Calculated properties

1. Ag2 Ca1 Cl8 Pb1 in P2/m: r2SCAN+rVV10 site-resolved magnetic moment (Ag) 0.11 μB